Computed values

Calculations on hexagonal La5Si3O in P63/mcm with r2SCAN yield a density of 5.66 g/cm³.
Calculations on TiCo2Pd in P4/mmm with r2SCAN yield an electrons per atom (filled shells, Ti 3d) of 2.9, a band centre from the Fermi level (filled shells, Ti 3d) of -2.58 eV, an electrons per atom (filled shells, Co 3d) of 7.8, a band centre from the Fermi level (filled shells, Co 3d) of -2.30 eV, an electrons per atom (filled shells, Pd 4d) of 9.2 and a band centre from the Fermi level (filled shells, Pd 4d) of -4.19 eV.
Calculations on CuMo2SbO8 in C2/c with r2SCAN yield an electronic permittivity of 8.67, an ionic permittivity of 15.9, a refractive index of 2.94, a birefringence of 0.365, a reflectance below the gap of 0.243 and an electronic polarisability of 25.1 Å³ per formula unit.
With r2SCAN, we obtain for a configurationally random alloy of LaYxIn1−xO3 (x = 0.625) in Pnma a mean nearest neighbour distances (Y–O) of 2.25 Å and a mean nearest neighbour distances (In–O) of 2.19 Å.
Calculations on cubic V6PtAu in Pm-3 with r2SCAN yield a shear modulus of 101 GPa, a Young's modulus of 255 GPa, a Poisson ratio of 0.27, a density of 10.2 g/cm³, a hydrostatic bulk modulus of 183 GPa and a universal anisotropy index of 0.41.
With MACE-MPA-0 (machine-learned potential), we obtain for a neutral vacancy on the Cu sublattice (V_Cu) (next to 8 Al and 2 Ru) in orthorhombic RuIrCu2Al8 in C222 (36-atom supercell, referenced to the pure elements) a formation energy of 1.08 eV.
With r2SCAN, we obtain for trigonal ordered K1.5Na0.5SO4 in P-3m1 a highest phonon frequency of 1245 cm-1, a highest longitudinal phonon frequency at gamma of 1245 cm-1, a mean phonon frequency of 414 cm-1, a Debye temperature of the mean phonon frequency of 794 K, a widest phonon gap of 360 cm-1 and a zero point energy of 76.9 meV/atom.
Calculations on orthorhombic K2PbInBr5 in Cmc21 with r2SCAN+rVV10 yield a mean Bader basin volume (K) of 22.0 Å³, a mean Bader basin volume (Pb) of 25.4 Å³, a mean Bader basin volume (In) of 35.1 Å³ and a mean Bader basin volume (Br) of 43.1 Å³.
Calculations on hexagonal Zr6RhSe2 in P-62m with r2SCAN yield an interband ε2 (0.5 eV) of 61, an interband ε2 (0.75 eV) of 58, an interband ε2 (1 eV) of 44, an interband ε2 (1.25 eV) of 34, an interband ε2 (1.5 eV) of 37 and an interband ε2 (2 eV) of 26.
With r2SCAN shifted to the HSE06 gap, we obtain for orthorhombic SrAuScSe3 in Cmcm a computed onset above band gap of 0.16 eV, an onset of direct absorption at 10 per μm of 2.72 eV, a direct absorption at 589 nm of 2.3 per μm and an efficiency of an ideal solar cell 0.5 μm thick by direct absorption of 21.9 %.
With r2SCAN+U, we obtain for a single Bi ↔ Mn site swap in triclinic BiMnVO5 in P-1 (charge: 0) an energy to exchange two nearby atoms of 1.01 eV.
With r2SCAN, we obtain for Ca2B2O5 in P212121 an electron Frohlich coupling of 2.52, an electron polaron binding of 173 meV, an electron polaron mass of 0.91 m_e and a mean longitudinal polar phonon of 66 meV.